r²SCAN run on ordered ZnTe₀.₂Se₀.₈ [I4̄] finished: cell volume V (20 atoms) = 476.2 Å³
PET-OMAD-S (machine-learned potential) run on ordered AlSb₀.₂₅P₀.₇₅ [P4̄3m] finished: cell volume V (8 atoms) = 179.1 Å³
GFN1-xTB (tight binding) run on W₂SSe₃ [P3m1] finished: cell volume V = 109.9 Å³, number of formula units Z = 1
r²SCAN run on NbZnGa₂ [I4̄m2] finished: cell volume V (8 atoms) = 125.0 Å³